{"compound": "Pb2Sn2HgS5", "space_group": "#8", "method": "HSE06", "volume of the unit cell [Å³]": 519.7, "number of formula units Z": 2}
{"compound": "In6N5P", "space_group": "#156", "method": "GFN1-xTB (tight binding)", "volume of the unit cell (12 atoms) [Å³]": 225.4, "volume per atom [Å³]": 18.78}
{"compound": "V3NbRu2", "space_group": "#123", "method": "PET-OMAD-S (machine-learned potential)", "volume of the unit cell [Å³]": 82.46, "number of formula units Z": 1}
{"compound": "Lu2Co15Ru2", "space_group": "#166", "method": "r²SCAN", "volume of the unit cell (hexagonal axes) [Å³]": 723.9, "number of formula units Z": 3, "volume per atom [Å³]": 12.70}
{"compound": "ScFe4As2", "space_group": "#136", "method": "PBEsol", "volume of the unit cell (14 atoms) [Å³]": 179.1, "volume per atom [Å³]": 12.79}
{"compound": "Ni3Al5", "space_group": "#12", "method": "PBEsol", "volume of the unit cell (16 atoms) [Å³]": 208.4}
{"compound": "W4Cu3", "space_group": "#191", "method": "PBEsol", "volume of the unit cell (Z = 1) [Å³]": 95.92}
{"compound": "SnCSi6", "space_group": "#6", "method": "MACE-MPA-0 (machine-learned potential)", "volume of the unit cell [Å³]": 149.7, "number of formula units Z": 1}
{"compound": "Cs3RbSe2", "space_group": "#115", "method": "optB88-vdW", "volume of the unit cell [Å³]": 285.4, "number of formula units Z": 1}
{"compound": "NbFeSi", "space_group": "Pnma", "method": "r²SCAN", "volume of the unit cell [Å³]": 166.4, "number of atoms in the cell": 12, "volume per atom [Å³]": 13.87}
{"compound": "GeSi2N4", "space_group": "#11", "method": "MACE-MPA-0 (machine-learned potential)", "volume of the unit cell (14 atoms) [Å³]": 157.5}
{"compound": "SnCdSSe", "space_group": "R3m", "method": "rev-vdW-DF2", "volume of the unit cell (hexagonal axes) [Å³]": 348.6, "number of formula units Z": 3}
{"compound": "RbLiTa2O6", "space_group": "#25", "method": "PBE", "volume of the unit cell [Å³]": 130.5, "number of formula units Z": 1}
{"compound": "Li5TaO5", "space_group": "#12", "method": "HSE06", "volume of the unit cell [Å³]": 212.5, "number of formula units Z": 2}
{"compound": "P3N3Cl3F3", "space_group": "#36", "method": "r2SCAN+D4", "volume of the unit cell [Å³]": 875.0, "number of formula units Z": 4}
{"compound": "WCo2Ni2Al5", "space_group": "#160", "method": "PBEsol", "volume of the unit cell (hexagonal axes, Z = 3) [Å³]": 369.5}